{"formula": "Ba2MgSbO6", "sg": "Fm-3m, cubic", "xc": "HSE06", "remark": "doubtful: it includes the strain energy of another functional's geometry", "E_form [eV/atom]": -2.2}
{"formula": "L12 HfIr3(100)/orthorhombic Ba3P4(010)", "xc": "r²SCAN+rVV10", "shortest nearest-neighbour distance across the interface [Å]": 2.26, "interface dipole [eV]": 2.35}
{"formula": "RbIO2Cl2", "sg": "Cmcm", "xc": "r²SCAN+rVV10", "energy above the ground-state hull [meV/atom]": 70, "cohesive energy Ec [eV/atom]": 2.68, "mass per unit volume [g/cm³]": 3.23, "SOC-corrected formation energy [eV/atom]": -0.906}
{"formula": "BiMn2O2(PO4)", "sg": "Pnma, orthorhombic", "xc": "r²SCAN+U", "electric field gradient Vzz at Bi [×10²¹ V/m²]": -44.4, "Bi quadrupolar asymmetry parameter ηQ": 0.30, "modulus of the bismuth nuclear quadrupole coupling e²Qq/h [MHz]": 453, "highest-frequency Bi NQR line [MHz]": 74.9, "electric field gradient Vzz at P [×10²¹ V/m²]": -0.67, "P quadrupolar asymmetry parameter ηQ": 0.60}
{"formula": "Ca2AlRuO6", "sg": "P4/mmm", "xc": "r²SCAN shifted to the HSE06 gap", "calculated absorption onset relative to the band gap [eV]": 0.17, "E_onset (direct absorption, α = 10/μm) [eV]": 2.50, "α at 589 nm (direct transitions only) [per μm]": 0.00, "ideal solar cell efficiency for a 0.5 μm thick absorber with direct absorption only [%]": 12.8}
{"formula": "AgCu2PS4", "sg": "I-42m, tetragonal", "case": "interstitial Cu, in the growth that favours it most", "xc": "r²SCAN with HSE06 band edges", "remark": "further charges may be stable", "defect formation energy at the valence band maximum (q = +1) [eV]": 0.45, "defect formation energy at the valence band maximum (q = 0) [eV]": 2.38, "defect formation energy at the valence band maximum (q = -1) [eV]": 4.24}
{"formula": "BaSi2P2", "sg": "P42mc, tetragonal", "xc": "r2SCAN", "calculated Eg [eV]": 1.0}
{"formula": "MnCr2O8", "sg": "P-3, trigonal", "case": "at 600 K", "xc": "r²SCAN+U+rVV10", "lattice contribution to the thermal conductivity parallel to a [W/m-K]": 3.6, "lattice contribution to the b-axis thermal conductivity [W/m-K]": 3.6}
{"formula": "Nd2Co2In(100) surface", "sg": "P4/mbm, tetragonal", "xc": "r2SCAN", "E_surf [J/m2]": 1.1}
{"formula": "ScMnRh2", "sg": "P4/mmm, tetragonal", "xc": "r2SCAN", "shear modulus μ [GPa]": 74.9, "Young's modulus (Y) [GPa]": 194, "Poisson ratio (ν)": 0.30, "mass per unit volume [g/cm³]": 8.36, "bulk modulus of elasticity [GPa]": 159, "universal anisotropy index A^U": 0.03}
{"formula": "ScMoO2", "sg": "C2/c, monoclinic", "xc": "r²SCAN+U", "stiffness matrix element C46 [GPa]": -2.0}
{"formula": "MgCdAg2Sc2Te6", "sg": "P1", "xc": "r2SCAN", "remark": "doubtful", "CBM effective mass [mₑ]": 0.95}
{"formula": "BaBiO(BO3)", "sg": "Pnma, orthorhombic", "xc": "r2SCAN", "energy above the ground-state hull [meV/atom]": 0.0, "cohesive energy Ec [eV/atom]": 5.52, "mass per unit volume [g/cm³]": 6.46, "SOC-corrected formation energy [eV/atom]": -2.347}
{"formula": "Ga3AsTe3", "sg": "R3m", "xc": "PBEsol", "volume [Å³ per atom]": 26}
{"formula": "ordered Rb0.5K0.5F", "sg": "R-3m, rhombohedral", "xc": "r2SCAN", "volume [Å³ per atom]": 21}
{"formula": "Mg3Hf2TiIr3Ga3", "sg": "Imm2, orthorhombic", "xc": "PBEsol", "remark": "doubtful", "εs": 36}